DFT results

[r²SCAN] Nb3NiSi3 (C2/m, monoclinic): Nb 4d orbital occupancy per atom = 4.4, EF-referenced center of mass of the occupied Nb 4d partial DOS = -2.88 eV, Ni 3d orbital occupancy per atom = 8.9, EF-referenced center of mass of the occupied Ni 3d partial DOS = -2.87 eV, Si 3p orbital occupancy per atom = 2.8, EF-referenced center of mass of the occupied Si 3p partial DOS = -4.46 eV
[GAM] Sb3Se2 (R-3m, rhombohedral), -3.6% biaxial strain in the (0001) plane, other dimensions held: density of states within about 0.2 eV of the Fermi energy = 0.701 states/eV per atom, energy difference ΔE with respect to the unstrained lattice = 21.57 meV atom⁻¹, mean biaxial stress (tension positive) = -3.254 GPa
[r2SCAN+rVV10] SrCuBi2 (P4/nmm): total DOS at the Fermi energy calculated with SOC = 0.47 per eV per atom
[r²SCAN] ordered Ba0.75Sr0.25C2O4 (P1, triclinic): rigidity modulus = 14.1 GPa, Young's modulus of elasticity = 38.1 GPa, Poisson ratio = 0.36, density = 3.44 g/cm3, bulk modulus (K) = 42.4 GPa, universal anisotropic index = 4.5
[r²SCAN] BaPtSnSi2 (I4mm, tetragonal): average Bader volume per Ba atom = 24.6 Å3, average Bader volume per Pt atom = 25.9 Å3, average Bader volume per Sn atom = 24.6 Å3, average Bader volume per Si atom = 18.1 Å3
[HSE06 + spin-orbit coupling] Na2S4O6·2H2O (C2, monoclinic), conduction-band electrons: max. power factor/τ (T = 300 K) = 22 ×10¹⁰ W/(m K² s), max. power factor/τ (T = 600 K) = 28 ×10¹⁰ W/(m K² s), max. power factor/τ (T = 900 K) = 31 ×10¹⁰ W/(m K² s)
[r²SCAN] Fe3Co3Ga2 (Pmmm, orthorhombic): normalized volume derivative of the magnetic moment, (V/M)(dM/dV) = 0.76, bulk modulus (K) = 171 GPa
[PET-OMat-S (machine-learned potential)] Nb2VRh (P4/mmm, tetragonal): atomic volume = 16.0 Å3/atom
[r²SCAN] ordered Sc0.625In0.25Al0.125N (C222, orthorhombic), O(N) center (next to 1 Al, 1 In and 4 Sc), 1 in 16: length of lattice vector a = 6.368 angstrom, unit-cell edge length b = 8.958 angstrom, unit-cell parameter c = 6.375 angstrom, average of the 6 shortest interatomic distances from the doping site = 2.316 angstrom, lattice volume change on a per-atom basis = 0.061 %
[r²SCAN] CaCu5-type LaNi5(0001), top layer 3 Ni, then LaNi2: WF = 4.66 eV; vs experiment: LaNi5 (phase not stated): work function = 3.47 eV (1200 to 1450 K, thermionic, at maximum emission current, thermionic emission)
[PBEsol] Hf3Co2Zn3 (P-62m), (10-10) surface, 17.4 Å film: WF = 3.97 eV
[HSE06 with r2SCAN's spin-orbit shift] PtSeTe/PtSeS heterobilayer: calculated band gap of the bottom layer = 2.11 eV, calculated band gap of the top layer = 1.13 eV
[r²SCAN] VNi14Al (P4/mmm, tetragonal): absolute value of the nuclear quadrupole coupling constant of aluminum = 0.143 MHz, frequency of the uppermost Al NQR line = 0.043 MHz
[r²SCAN] BaMg2(PO4)2 (P-3, trigonal): elastic constant C15 = -3.6 GPa
[r²SCAN] Ca2In6Sn (P-3m1, trigonal): 3d-projected local density of states at the Fermi level per eV per calcium atom = 0.32, 5s-projected local density of states at the Fermi level per eV per indium atom = 0.078, 5p-projected local density of states at the Fermi level per eV per indium atom = 0.30, 5s-projected local density of states at the Fermi level per eV per tin atom = 0.16, 5p-projected local density of states at the Fermi level per eV per tin atom = 0.19
[PBEsol] PdAgO2 (Pmmm, orthorhombic), +1% biaxial strain in the (001) plane: atomic volume = 13.5 Å3/atom
[HSE06] AgCuAl2O4 (P-6m2, hexagonal), F(O) center, site 2g at 0 0 0.18 (remark: further charges may be stable): donor level (+/0) above Ev = 1.71 eV, donor level (+/0) below Ec = 0.63 eV
[r²SCAN] wurtzite AlN, S(N) center (remark: at or just beyond a band edge in HSE06): acceptor level (0/−) above Ev = 5.27 eV
[rVV10] ordered InBr2.5Cl0.5 (P1, triclinic): atomic volume = 30.9 Å3/atom
[r²SCAN] BaSr2Hf2O7 (I4/mmm, tetragonal): band center of the strongest IR absorption = 565 cm⁻¹, integrated intensity of the strongest infrared absorption band = 3017 km/mol, total infrared intensity = 12241 km/mol, maximum polar-mode LO frequency ωLO = 704 cm⁻¹
[r2SCAN+rVV10] Cs3ScPu2Te6 (C2/m): Vzz(Sc) = 0.26 ×10²¹ V/m², asymmetry parameter η of the Sc EFG tensor = 0.36, absolute value of the nuclear quadrupole coupling constant of scandium = 1.37 MHz, frequency of the uppermost Sc NQR line = 0.289 MHz
[PBEsol] W2SiP (P4mm, tetragonal): Debye characteristic temperature from elastic data = 508.2 K
[r2SCAN+rVV10] C9H10ClNO (P-1, triclinic): bulk modulus = 11 GPa
[r2SCAN+U] AgNiGaF6 (P-31c, trigonal), at 600 K: median free path ℓ of the phonons that carry heat = 3.0 nm, median speed of heat-carrying phonons = 1.8 km/s, median phonon scattering time for heat-carrying modes = 1.7 ps
[r2SCAN+rVV10 with HSE06 band edges] Zr3Sn2Se8 (C2/m, monoclinic), Sb(Sn) center: donor level (+/0) above Ev = 0.88 eV, donor level (+/0) below Ec = 0.02 eV
[r2SCAN+rVV10] K3NpPu2Se6 (C2/m, monoclinic): average Bader volume per K atom = 21.5 Å3, average Bader volume per Np atom = 22.3 Å3, average Bader volume per Pu atom = 21.9 Å3, average Bader volume per Se atom = 38.5 Å3
[r²SCAN] Ca2La2In2N (I41/amd, tetragonal): In 5p orbital occupancy per atom = 2.6, EF-referenced center of mass of the occupied In 5p partial DOS = -1.71 eV, N 2p orbital occupancy per atom = 4.2, EF-referenced center of mass of the occupied N 2p partial DOS = -3.23 eV
[r2SCAN+rVV10 with HSE06 band edges] PdGeSeS2 (C2/m, monoclinic), Ni(Pd) center, in the growth that favours it most: charge-state +1 formation energy (EF at the VB maximum) = 0.18 eV, charge-state 0 formation energy (EF at the VB maximum) = 0.34 eV
[r2SCAN + spin-orbit coupling] IrTaO4 (I41md, tetragonal) (remark: The undoped crystal's own electrons and holes change the coefficient by 10 μV/K or more up to 10¹⁸ per cm³ at 900 K, and the second set's often at heavier doping and lower temperature too. Those values hang on the gap, and on giving electrons and holes the same relaxation time. r2SCAN usually makes a gap too narrow. HSE06 gives these bands a gap of 2.34 eV): S_undoped(900 K) = -93 μV/K
[PBEsol] RbO2(0 1 0) (C2/c, monoclinic), 4.5 Å film: WF = 3.43 eV
[r²SCAN] hexagonal CoSe: cobalt site moment = 1.53 μ_B, selenium site moment = -0.10 μ_B
[r2SCAN+rVV10] SnO2 (100) [P42/mnm] with a SrMg2Bi2 (0001) [P-3m1] overlayer: separation work = 1.19 J m-2, minimum distance across the interface d_min = 1.90 angstrom, interface dipole (ID) = -2.18 eV